DFT results

r²SCAN+rVV10 run on orthorhombic intermetallic LiBa4Ag3 (Pmm2) finished: unit cell volume (8 atoms) = 294.7 Å³
r²SCAN+rVV10 run on CaBe4CN2 (P4/mmm) finished: unit cell volume (Z = 1) = 64.48 Å³, volume per atom = 8.060 Å³
LDA+U run on cubic Sr2CrNbO6 (strontium chromium niobium oxide) (Fm-3m) (remark: not the ground state) finished: unit cell volume (40 atoms) = 475.4 Å³
PET-OMat-S (machine-learned potential) run on orthorhombic intermetallic W4Ru2CoCu (Amm2) finished: unit cell volume = 229.7 Å³, number of atoms in the cell = 16, volume per atom = 14.36 Å³